Simulation summary

When Ni₂TiO₄ (#227) (at 600 K) is calculated with r2SCAN+U, the phonon frequency at which cumulative κ_lat reaches 50% of the total is 75 cm^-1 and the phonon frequency at which cumulative κ_lat reaches 90% of the total is 204 cm^-1.

We ran r2SCAN on Li₃Sc(BO₃)₂ (#14) (at 600 K) and found that its phonon frequency at which cumulative κ_lat reaches 50% of the total is 82 cm^-1 and its phonon frequency at which cumulative κ_lat reaches 90% of the total is 207 cm^-1.

When Zn₃ScGaO₆ (#160) (at 300 K) is calculated with r2SCAN, the phonon frequency at which cumulative κ_lat reaches 50% of the total is 74 cm^-1 and the phonon frequency at which cumulative κ_lat reaches 90% of the total is 198 cm^-1.

We ran r2SCAN+U on Ba3MnHf2O9 (P-3m1) (at 300 K) and found that its phonon frequency at which cumulative κ_lat reaches 50% of the total is 61 cm^-1 and its phonon frequency at which cumulative κ_lat reaches 90% of the total is 242 cm^-1.

We ran r2SCAN on Li₁₆Nb₂ON₈ (#148) (at 300 K) and found that its phonon frequency at which cumulative κ_lat reaches 50% of the total is 92 cm^-1 and its phonon frequency at which cumulative κ_lat reaches 90% of the total is 168 cm^-1.

When B3 ZnO (at 300 K) is calculated with r2SCAN, the phonon frequency at which cumulative κ_lat reaches 50% of the total is 76 cm^-1 and the phonon frequency at which cumulative κ_lat reaches 90% of the total is 153 cm^-1.

When Ca₂BiMnO₆ (#36) (at 600 K) is calculated with r2SCAN+U, the phonon frequency at which cumulative κ_lat reaches 50% of the total is 46 cm^-1 and the phonon frequency at which cumulative κ_lat reaches 90% of the total is 415 cm^-1.

We ran r2SCAN on L12 Ni₃Sn (at 300 K) and found that its phonon frequency at which cumulative κ_lat reaches 50% of the total is 116 cm^-1 and its phonon frequency at which cumulative κ_lat reaches 90% of the total is 192 cm^-1.

We ran r2SCAN on SrRuO₃ (#11) (at 600 K) and found that its phonon frequency at which cumulative κ_lat reaches 50% of the total is 77 cm^-1 and its phonon frequency at which cumulative κ_lat reaches 90% of the total is 249 cm^-1.

We ran r2SCAN on PrTaO4 (P21/c) (at 600 K) and found that its phonon frequency at which cumulative κ_lat reaches 50% of the total is 69 cm^-1 and its phonon frequency at which cumulative κ_lat reaches 90% of the total is 371 cm^-1.

When Ba₃B₂S₆ (#15) (at 300 K) is calculated with r2SCAN+rVV10, the phonon frequency at which cumulative κ_lat reaches 50% of the total is 40 cm^-1 and the phonon frequency at which cumulative κ_lat reaches 90% of the total is 91 cm^-1.

We ran r2SCAN on ScMo₂O₇F (#13) (at 600 K) and found that its phonon frequency at which cumulative κ_lat reaches 50% of the total is 89 cm^-1 and its phonon frequency at which cumulative κ_lat reaches 90% of the total is 602 cm^-1.

We ran r2SCAN on Co₂MnAl (#225) (at 600 K) and found that its phonon frequency at which cumulative κ_lat reaches 50% of the total is 142 cm^-1 and its phonon frequency at which cumulative κ_lat reaches 90% of the total is 225 cm^-1.

We ran r2SCAN on Ca₆MnN₅ (#193) (at 600 K) and found that its phonon frequency at which cumulative κ_lat reaches 50% of the total is 73 cm^-1 and its phonon frequency at which cumulative κ_lat reaches 90% of the total is 216 cm^-1.

We ran r2SCAN+rVV10 on Sc₃In₃ZrSe₈ (#166) (at 300 K) and found that its phonon frequency at which cumulative κ_lat reaches 50% of the total is 55 cm^-1 and its phonon frequency at which cumulative κ_lat reaches 90% of the total is 219 cm^-1.

We ran r2SCAN on Rh2Al9 (P21/c) (at 600 K) and found that its phonon frequency at which cumulative κ_lat reaches 50% of the total is 53 cm^-1 and its phonon frequency at which cumulative κ_lat reaches 90% of the total is 151 cm^-1.